First-principles data

| Crystal | Space group | System | Theory | Result |
|---|---|---|---|---|
| Na2Cu2CrTe4 | No. 12 | (010) surface plane, 5.9 Å thick film | r2SCAN | mean nearest-neighbour (NN) spacing 2.667 Å; slab thickness between the outermost nuclei 4.790 Å; minimum distance between any two atoms 2.522 Å |
| BaPtZnIn | No. 160 | - | r2SCAN | atomic volume 26.7 Å³ per atom |
| Sc3Ni2Pd | No. 123 | - | r2SCAN | C11 179 GPa; C12 83.9 GPa; C13 90.6 GPa; C33 177 GPa; C44 47.8 GPa; C66 50.8 GPa |
| Mg2AuGa | No. 225 | - | r2SCAN | n(Au 5d) per atom summed over filled states 9.8; Au 5d-band center vs. EF (occupied states) -5.16 eV; n(Ga 4s) per atom summed over filled states 1.7; Ga 4s-band center vs. EF (occupied states) -6.37 eV; n(Ga 4p) per atom summed over filled states 3.3; Ga 4p-band center vs. EF (occupied states) -2.99 eV |